Compound  Symmetry  Functional  Result
Ga2Al2SbAs3  Cm  MACE-MPA-0 (machine-learned potential)  cell volume V 397.9 Å³; number of formula units Z 2
Na2Au2PbGe  Cm  DFT (PBE)  cell volume V (12 atoms) 284.5 Å³
Sr2Au2Al  Fdd2  DFT (PBEsol)  cell volume V 1034 Å³; number of atoms in the cell 40; volume per atom 25.86 Å³
LaPd5Hg2  I4/mmm  r2SCAN meta-GGA  cell volume V (Z = 2) 290.9 Å³
Ti7Fe4Co2  C2/m  DFT (PBEsol)  cell volume V (26 atoms) 340.3 Å³; volume per atom 13.09 Å³
Y3Pd2Au3  P-62m  r2SCAN meta-GGA  cell volume V 170.0 Å³; number of atoms in the cell 8
Ag2AlIn  R3m  r2SCAN meta-GGA  cell volume V (hexagonal axes) 238.0 Å³; number of formula units Z 3
VPdPt  Fddd  r2SCAN meta-GGA  cell volume V 683.8 Å³; number of formula units Z 16
YScIn2N4  I-4m2  MACE-MPA-0 (machine-learned potential)  cell volume V 209.7 Å³; number of atoms in the cell 16; volume per atom 13.11 Å³
Li4Zn2PbSn  R-3m  DFT (PBE)  cell volume V (hexagonal axes, Z = 3) 426.6 Å³; volume per atom 17.78 Å³
cubic lead titanium oxide  -  DFT (PBE)  cell volume V 62.41 Å³; number of atoms in the cell 5
Al5PAs4  I-4  DFT-LDA  cell volume V 439.9 Å³; number of formula units Z 2; volume per atom 21.99 Å³
Ba3SrCa4Sn4  Pm  r2SCAN meta-GGA  cell volume V 449.0 Å³; number of atoms in the cell 12; volume per atom 37.42 Å³
BaZn2P2  P-3m1  vdW-DF-C09  cell volume V (5 atoms) 108.3 Å³
TlAgMn2Br6  C2/c  r²SCAN+U+rVV10  cell volume V 1269 Å³; number of formula units Z 4; volume per atom 31.73 Å³
Be7GeN6  R-3m  r2SCAN meta-GGA  cell volume V (hexagonal axes, 84 atoms) 646.0 Å³